Simulation summary

CuScW2O8 (1-11) surface (P-1), top layer O, then O and O by DFT-r2SCAN -> surface energy σ 0.55 J m-2
Hf3TaAl2C2 (P3m1), (0001) surface by DFT (LDA) -> surface energy σ 2.09 J m-2
FeB-type YCu (001) surface (Pnma) by DFT-r2SCAN -> surface energy σ 1.25 J m-2
Hf2NbGa (P4/mmm), (110) surface, 4.9 Å film by DFT-r2SCAN -> surface energy σ 1.90 J m-2
MgTaCoIr (100) surface (F-43m), top layer a half layer of CoIr, then MgTa by DFT-r2SCAN -> surface energy σ 2.79 J m-2
Lu6PtBi2 (10-10) surface (P-62m) by DFT-r2SCAN -> surface energy σ 0.89 J m-2
BeSnAsP (021) surface (Cc) by r2SCAN+rVV10 -> surface energy σ 1.09 J m-2
MgCoZn12 (110) surface (C2/m), t_film = 11.7 Å by DFT-r2SCAN -> surface energy σ 1.19 J m-2
Fe5B2 (40-1) surface (C2/c) by r2SCAN+rVV10 -> surface energy σ 3.13 J m-2
DyFe5B2 (103) surface (Immm) by DFT-r2SCAN -> surface energy σ 2.30 J m-2
YAgSn2S4 (P2/m), (10-1) surface, ending in half a plane of AgSn over S by DFT-r2SCAN -> surface energy σ 0.17 J m-2
BaSrIn (110) surface (F-43m), t_film = 14.4 Å by DFT-PBEsol -> surface energy σ 0.45 J m-2
Rh6Zn5B (010) surface (Immm), t_film = 8.9 Å by PET-OMat-S (machine-learned potential) -> surface energy σ 1.55 J m-2
GdTa3O9 (10-2) surface (P21/m) by DFT-r2SCAN -> surface energy σ 0.89 J m-2
CaScTiPt2 (100) surface (I-4m2), t_film = 13.1 Å by SevenNet-0 (machine-learned potential) -> surface energy σ 0.86 J m-2
Sr2AgGa (010) surface (Amm2), t_film = 9.1 Å by BLYP (remark: doubtful: it includes the strain energy of another functional's geometry) -> surface energy σ 0.58 J m-2